First-principles data

According to r2SCAN, Lu2ZrO5 (Cmcm, #63) (absolute temperature 600 K) has a 100 × F_cubic/F_harmonic at classical thermal displacements of 20, a % of heat-carrying phonon scattering from 4ph processes of 10 and a percentage of lattice thermal conductivity from wave-like tunnelling of 8.
At the r2SCAN level, hafnium dodecaboride (Fm-3m, #225) (absolute temperature 300 K) shows a 100 × F_cubic/F_harmonic at classical thermal displacements of 14, a % of heat-carrying phonon scattering from 4ph processes of 11 and a percentage of lattice thermal conductivity from wave-like tunnelling of 11.
At the r2SCAN level, ζ-V2O5 (C2/m) (at 300 K) shows a 100 × F_cubic/F_harmonic at classical thermal displacements of 15, a % of heat-carrying phonon scattering from 4ph processes of 17 and a percentage of lattice thermal conductivity from wave-like tunnelling of 11.
According to r2SCAN, RuIrF6 (R-3) (at 300 K) has a 100 × F_cubic/F_harmonic at classical thermal displacements of 17, a % of heat-carrying phonon scattering from 4ph processes of 10 and a percentage of lattice thermal conductivity from wave-like tunnelling of 2.
At the r2SCAN level, Nb3Se4 (P63/m) (at 600 K) shows a 100 × F_cubic/F_harmonic at classical thermal displacements of 22, a % of heat-carrying phonon scattering from 4ph processes of 4 and a percentage of lattice thermal conductivity from wave-like tunnelling of 6.
At the r2SCAN+U level, manganese aluminate (Imma, #74) (absolute temperature 300 K) shows a 100 × F_cubic/F_harmonic at classical thermal displacements of 14, a % of heat-carrying phonon scattering from 4ph processes of 4 and a percentage of lattice thermal conductivity from wave-like tunnelling of 4.
At the r2SCAN+rVV10 level, technetium trichloride (C2/m, #12) (absolute temperature 600 K) shows a 100 × F_cubic/F_harmonic at classical thermal displacements of 23, a % of heat-carrying phonon scattering from 4ph processes of 10 and a percentage of lattice thermal conductivity from wave-like tunnelling of 4.
According to r2SCAN, Co21Ge2B6 (Fm-3m) (at 600 K) has a 100 × F_cubic/F_harmonic at classical thermal displacements of 24, a % of heat-carrying phonon scattering from 4ph processes of 11 and a percentage of lattice thermal conductivity from wave-like tunnelling of 17.
At the r2SCAN+rVV10 level, ThSe2 (Pnma) (at 300 K) shows a 100 × F_cubic/F_harmonic at classical thermal displacements of 16, a % of heat-carrying phonon scattering from 4ph processes of 8 and a percentage of lattice thermal conductivity from wave-like tunnelling of 9.
At the r2SCAN level, CaMg2TeO6 (R3) (at 600 K) shows a 100 × F_cubic/F_harmonic at classical thermal displacements of 19, a % of heat-carrying phonon scattering from 4ph processes of 7 and a percentage of lattice thermal conductivity from wave-like tunnelling of 17.
According to r2SCAN, Ho2O2Se (P-3m1, #164) (absolute temperature 300 K) has a 100 × F_cubic/F_harmonic at classical thermal displacements of 14, a % of heat-carrying phonon scattering from 4ph processes of 6 and a percentage of lattice thermal conductivity from wave-like tunnelling of 1.
At the r2SCAN+U level, LiFeSi2O6 pyroxene (P2_1/c, #14) (absolute temperature 300 K) shows a 100 × F_cubic/F_harmonic at classical thermal displacements of 14, a % of heat-carrying phonon scattering from 4ph processes of 12 and a percentage of lattice thermal conductivity from wave-like tunnelling of 16.
At the r2SCAN level, Bi2In4S9 (P-3c1, #165) (absolute temperature 300 K) shows a 100 × F_cubic/F_harmonic at classical thermal displacements of 20, a % of heat-carrying phonon scattering from 4ph processes of 8 and a percentage of lattice thermal conductivity from wave-like tunnelling of 22.
According to r2SCAN, CuInF6 (R-3, #148) (absolute temperature 300 K) has a 100 × F_cubic/F_harmonic at classical thermal displacements of 20, a % of heat-carrying phonon scattering from 4ph processes of 9 and a percentage of lattice thermal conductivity from wave-like tunnelling of 4.
According to r2SCAN+rVV10, CrHf3Se8 (R-3m, #166) (absolute temperature 600 K) has a 100 × F_cubic/F_harmonic at classical thermal displacements of 26, a % of heat-carrying phonon scattering from 4ph processes of 12 and a percentage of lattice thermal conductivity from wave-like tunnelling of 5.
At the r2SCAN level, La2ReO5 (I4/m, #87) (absolute temperature 600 K) shows a 100 × F_cubic/F_harmonic at classical thermal displacements of 21, a % of heat-carrying phonon scattering from 4ph processes of 9 and a percentage of lattice thermal conductivity from wave-like tunnelling of 18.